{"formula": "ZrVCu2Ge4", "sg": "P4mm", "xc": "PBEsol+DMFT", "Sommerfeld coefficient γ [mJ/(mol K²)]": 6.216}
{"formula": "Co2Ga2Ge", "sg": "P-3m1", "case": "-1% biaxial strain in the (0001) plane", "xc": "PBEsol+DMFT", "Sommerfeld coefficient γ [mJ/(mol K²)]": 9.230}
{"formula": "Mn2Fe5Pt", "sg": "Imm2", "xc": "PBEsol+DMFT", "remark": "not the ground state", "Sommerfeld coefficient γ [mJ/(mol K²)]": 41.264}
{"formula": "MnAl6", "sg": "Cmcm", "case": "-2.25% uniaxial strain along [001]", "xc": "PBEsol+DMFT", "Sommerfeld coefficient γ [mJ/(mol K²)]": 5.628}
{"formula": "NiWAs2", "sg": "P6_3/mmc", "xc": "PBEsol+DMFT", "Sommerfeld coefficient γ [mJ/(mol K²)]": 3.216}
{"formula": "WMo5", "sg": "P-3m1", "xc": "PBEsol+DMFT", "Sommerfeld coefficient γ [mJ/(mol K²)]": 7.860}
{"formula": "V4SeS3", "sg": "Pm", "xc": "PBEsol+DMFT", "Sommerfeld coefficient γ [mJ/(mol K²)]": 28.616}
{"formula": "Y5Ti3N8", "sg": "R-3m", "case": "-0.8% uniaxial strain along [1-100]", "xc": "PBEsol+DMFT", "Sommerfeld coefficient γ [mJ/(mol K²)]": 13.28}
{"formula": "CoCu2", "sg": "P-3m1", "case": "+3% biaxial strain in the (0001) plane, other dimensions held", "xc": "PBEsol+DMFT", "Sommerfeld coefficient γ [mJ/(mol K²)]": 34.35}
{"formula": "MgRuIrSn", "sg": "F-43m", "case": "(110) face, 4.4 Å film", "xc": "PBEsol+DMFT", "Sommerfeld coefficient γ [mJ/(mol K²)]": 11.040}
{"formula": "V2Sn3S10", "sg": "C2/m", "case": "two-dimensional crystal, 1 layer", "xc": "PBEsol+DMFT", "Sommerfeld coefficient γ [mJ/(mol K²)]": 63.09}
{"formula": "Ta2Cr", "sg": "I4/mmm", "case": "(001) face, 4.8 Å film", "xc": "PBEsol+DMFT", "Sommerfeld coefficient γ [mJ/(mol K²)]": 6.792}
{"formula": "Ta5Ni", "sg": "Cmmm", "xc": "PBEsol+DMFT", "Sommerfeld coefficient γ [mJ/(mol K²)]": 13.632}
{"formula": "Cr3Si", "sg": "Fm-3m", "case": "+1.6% uniaxial strain along [001]", "xc": "PBEsol+DMFT", "Sommerfeld coefficient γ [mJ/(mol K²)]": 16.852}
{"formula": "VAu", "sg": "P21/m", "xc": "PBEsol+DMFT", "Sommerfeld coefficient γ [mJ/(mol K²)]": 5.560}
{"formula": "Au3Ni4Si", "sg": "P4/mmm", "case": "at 9 GPa", "xc": "PBEsol+DMFT", "Sommerfeld coefficient γ [mJ/(mol K²)]": 17.304}